First-principles data

Al6Ta5 (Cmmm) by DFT (r2SCAN) -> volume of the unit cell (Z = 2) 361.1 Å³
AlInN2 (R3m) by DFT (r2SCAN) -> volume of the unit cell (hexagonal axes) 155.1 Å³, number of formula units Z 3
AgAlTe2 (P21/c) by DFT (PBEsol) -> volume of the unit cell (Z = 4) 462.9 Å³
RhPd3La4 (P-1) by MACE-MPA-0 (machine-learned potential) -> volume of the unit cell 408.9 Å³, number of atoms in the cell 16
Zn2CdSnO4 (Pm) by DFT (PBE) -> volume of the unit cell 114.9 Å³, number of formula units Z 1
La2MgSiO6 (R-3) by hybrid DFT (HSE06) -> volume of the unit cell (hexagonal axes, Z = 3) 329.4 Å³
La2Co4B2SiGe (Amm2) by DFT (r2SCAN) -> volume of the unit cell 301.3 Å³, number of atoms in the cell 20
diphosphorus trisulfide (P21/c) by PET-OMat-S+D3(BJ) (machine-learned potential) -> volume of the unit cell (Z = 4) 433.2 Å³
dicerium trioxide (P-3m1) by vdW-DF2 -> volume of the unit cell (Z = 1) 84.85 Å³
Pb3Si6C (Imm2) by DFT (r2SCAN) -> volume of the unit cell (20 atoms) 459.6 Å³
PdMnSr4O6 (C2/m) by PET-OMat-S (machine-learned potential) -> volume of the unit cell 374.4 Å³, number of atoms in the cell 24
ZnPb4S2Te3 (Cm) by DFT (PBE) -> volume of the unit cell (20 atoms) 655.3 Å³
InTl2SbS4 (P-42c) by DFT (PBE) -> volume of the unit cell (Z = 2) 483.4 Å³, volume per atom 30.22 Å³
Pb2Si6C7Ge (P3m1) by DFT (PBEsol) -> volume of the unit cell 218.7 Å³, number of atoms in the cell 16, volume per atom 13.67 Å³
Al2InScN4 (P-4m2) by DFT (PBEsol) -> volume of the unit cell (8 atoms) 100.2 Å³
alpha-tungstia (P4/nmm) by BLYP -> volume of the unit cell (Z = 2) 118.0 Å³